r2SCAN+rVV10 predicts that SbAsTeSe2 [R3m] has an exfoliation energy of 21.5 meV/Å², an exfoliation energy of 59 meV/atom, a layer step in vacuum level of 0.53 eV and a layer thickness between outermost nuclei of 6.73 Å.